{"formula": "Ca2La3NpN6", "sg": "P-1", "xc": "DFT (r2SCAN)", "average Bader volume of Ca [Å3]": 12.8, "average Bader volume of La [Å3]": 19.7, "average Bader volume of Np [Å3]": 16.8, "average Bader volume of N [Å3]": 16.7}
{"formula": "calcium sulfite (CaSO3)", "sg": "Ama2", "xc": "DFT (r2SCAN)", "average Bader volume of Ca [Å3]": 12.3, "average Bader volume of S [Å3]": 12.1, "average Bader volume of O [Å3]": 15.1}